DFT-PBEsol predicts that CaMnPH (P6$_{3}$mc) (remark: not the ground state) has a total spin moment of 3.56 μB per formula unit.